First-principles data

Task: estimate the PBEsol0 result for Cs3As in Fm-3m.
Answer: unit cell volume 653.3 Å³, number of atoms in the cell 16 and volume per atom 40.83 Å³

Q: What does PBE+D3(BJ) give for ReSSe in R3m?
A: The unit cell volume (hexagonal axes) is 160.9 Å³ and the number of formula units Z is 3.

Q: What does SevenNet-0 (machine-learned potential) give for Ca3GeO in Imma?
A: The unit cell volume (Z = 4) is 427.7 Å³.

Task: estimate the PBE0 result for Pb3Hg3S2Se4 in P-3m1.
Answer: unit cell volume (Z = 1) 303.7 Å³

Q: What does PBEsol give for Cs2HgS2 in I4/mmm?
A: The unit cell volume is 417.1 Å³ and the number of atoms in the cell is 10.

Q: What does PET-OMAD-S (machine-learned potential) give for bcc Pd?
A: The unit cell volume is 29.32 Å³ and the number of atoms in the cell is 2.

Task: estimate the r2SCAN result for LiMn2GaN in P4/mmm.
Answer: unit cell volume (Z = 1) 59.85 Å³

Q: What does LDA give for Ba3SrBi2S in Immm?
A: The unit cell volume is 556.8 Å³ and the number of atoms in the cell is 14.

Q: What does r2SCAN+rVV10 give for Ca2SnGeF8 in P4mm?
A: The unit cell volume is 164.8 Å³ and the number of formula units Z is 1.

Task: estimate the Stillinger-Weber (force field) result for HgZn3S2Te2 in P3m1.
Answer: unit cell volume 201.1 Å³ and number of formula units Z 1

Task: estimate the HSE06 result for BaSr3SnGe3 in Pmm2.
Answer: unit cell volume (8 atoms) 253.4 Å³

Q: What does r2SCAN give for Ag2InGaGeO6 in C2?
A: The unit cell volume (22 atoms) is 300.1 Å³.

Task: estimate the MACE-MPA-0+D3(BJ) (machine-learned potential) result for HfZr2TiSO7 in C2.
Answer: unit cell volume (24 atoms) 357.1 Å³

Q: What does r2SCAN give for Pb2ZnSe3 in Cc?
A: The unit cell volume (24 atoms) is 711.8 Å³.

Q: What does HSE06 give for Li2Pb2S3 in C2/m?
A: The unit cell volume is 324.9 Å³ and the number of formula units Z is 2.

Q: What does PBEsol give for NaPrSe2 in R-3m?
A: The unit cell volume (hexagonal axes, Z = 3) is 317.2 Å³.